{"compound": "KAgClF", "space_group": "P63mc, hexagonal", "method": "r2SCAN+rVV10 shifted to the HSE06 gap", "E_onset (direct absorption, α = 1/μm) [eV]": 3.58, "calculated absorption onset relative to the band gap [eV]": 0.03, "E_onset (direct absorption, α = 10/μm) [eV]": 6.52, "direct-transition absorption coefficient α(589 nm) [per μm]": 0.00, "limiting efficiency of a 0.5-micrometre-thick solar cell based on the direct absorption spectrum [%]": 0.9}
{"compound": "CaAg2", "space_group": "P6/mmm, hexagonal", "method": "r2SCAN", "real part of the dielectric constant at a wavelength of 633 nm": -8.8, "imaginary part of the dielectric constant at a wavelength of 633 nm": 11}